Simulation summary

formula	space group	system	method	result
trigonal germanium monosulfide	#156	at 300 K	r2SCAN+rVV10	median MFP of heat-carrying phonons 27 nm; median vg of heat-carrying phonons 2.4 km/s; median lifetime of heat-carrying phonons 10 ps
tetragonal CuGa5S8	#111	-	DFT (r2SCAN)	energy above the convex hull 6 meV per atom; crystal binding energy relative to isolated atoms 3.76 eV atom⁻¹; crystal density 3.85 g/cm^3